Computed values

At the r2SCAN level, TaCo4Au (#216) shows a Fermi-level DOS including spin-orbit effects of 1.03 per eV per atom.
At the r2SCAN level, PaMnAsO (#129) shows a Fermi-level DOS including spin-orbit effects of 0.77 per eV per atom.
At the r²SCAN+rVV10 level, La4SnSbTe2 (P2/m) shows a Fermi-level DOS including spin-orbit effects of 0.30 per eV per atom.
According to r2SCAN, La6Pd5Pt (#71) has a Fermi-level DOS including spin-orbit effects of 0.77 per eV per atom.
At the r2SCAN level, Sr2MgPt3Zn4 (P-4m2) shows a Fermi-level DOS including spin-orbit effects of 0.42 per eV per atom.
According to r2SCAN, CaPd4CuSn2 (#166) has a Fermi-level DOS including spin-orbit effects of 0.42 per eV per atom.
According to r2SCAN, La2PtGa3 (Pmm2) has a Fermi-level DOS including spin-orbit effects of 0.78 per eV per atom.
According to r²SCAN+rVV10, Y4GeAsTe2 (#10) has a Fermi-level DOS including spin-orbit effects of 0.26 per eV per atom.
At the r²SCAN+rVV10 level, Ca6PtP2 (#189) shows a Fermi-level DOS including spin-orbit effects of 0.50 per eV per atom and an E_coh (SOC) of 3.84 eV/atom.
At the r2SCAN level, Hf4CoSi (#124) shows a Fermi-level DOS including spin-orbit effects of 1.03 per eV per atom and an E_coh (SOC) of 6.02 eV/atom.
According to r2SCAN, Sc5SbSe5 (#12) has a Fermi-level DOS including spin-orbit effects of 0.37 per eV per atom.
According to r2SCAN, YAgAu (#107) has a Fermi-level DOS including spin-orbit effects of 0.36 per eV per atom.
According to r²SCAN+rVV10, InSb2Te4 (R-3m) has a Fermi-level DOS including spin-orbit effects of 0.46 per eV per atom.
According to r2SCAN, Y6BiP3S2 (#12) has a Fermi-level DOS including spin-orbit effects of 0.29 per eV per atom.
At the r2SCAN level, Hf4Ir7Ge6 (Im-3m) shows a Fermi-level DOS including spin-orbit effects of 0.20 per eV per atom.
According to r2SCAN, La10Ge3Te3 (#189) has a Fermi-level DOS including spin-orbit effects of 0.72 per eV per atom.
At the r2SCAN level, Hf3Cu2 (I4/mmm) shows a Fermi-level DOS including spin-orbit effects of 0.66 per eV per atom and an E_coh (SOC) of 5.26 eV/atom.
According to r2SCAN, Ta5Pt (#12) has a Fermi-level DOS including spin-orbit effects of 0.60 per eV per atom and an E_coh (SOC) of 7.42 eV/atom.
At the r2SCAN level, Ca2CoSn2 (#12) shows a Fermi-level DOS including spin-orbit effects of 0.45 per eV per atom.
According to r2SCAN, Zr4C2BiSb (#187) has a Fermi-level DOS including spin-orbit effects of 0.48 per eV per atom.
According to r²SCAN+rVV10, LaInSb2 (#123) has a Fermi-level DOS including spin-orbit effects of 0.49 per eV per atom.
According to r2SCAN, Sc5SnSi2 (#140) has a Fermi-level DOS including spin-orbit effects of 0.94 per eV per atom.
According to r2SCAN, Sc2HfIr2 (P-3m1) has a Fermi-level DOS including spin-orbit effects of 0.56 per eV per atom and an E_coh (SOC) of 6.30 eV/atom.
At the r2SCAN level, Tl3NpV2S6 (#12) shows a Fermi-level DOS including spin-orbit effects of 0.36 per eV per atom.
At the r²SCAN+rVV10 level, BiInSe2 (C2/m) shows a Fermi-level DOS including spin-orbit effects of 0.04 per eV per atom.
At the r2SCAN level, La2MgIr2 (#127) shows a Fermi-level DOS including spin-orbit effects of 0.22 per eV per atom and an E_coh (SOC) of 5.01 eV/atom.
According to r2SCAN, VRh2Ir8 (C2/m) has a Fermi-level DOS including spin-orbit effects of 0.91 per eV per atom and an E_coh (SOC) of 6.22 eV/atom.
According to r2SCAN, Sr2ScZn3Sn4 (#115) has a Fermi-level DOS including spin-orbit effects of 0.36 per eV per atom.
At the r2SCAN level, Sc2AuGe2 (#127) shows a Fermi-level DOS including spin-orbit effects of 0.46 per eV per atom.
At the r2SCAN level, ZrOsP (#189) shows a Fermi-level DOS including spin-orbit effects of 0.54 per eV per atom and an E_coh (SOC) of 6.59 eV/atom.
According to r2SCAN, Y2Pd6Sn (#164) has a Fermi-level DOS including spin-orbit effects of 0.42 per eV per atom.
According to r2SCAN, MnNiRhPt (#47) has a Fermi-level DOS including spin-orbit effects of 0.75 per eV per atom and an E_coh (SOC) of 4.88 eV/atom.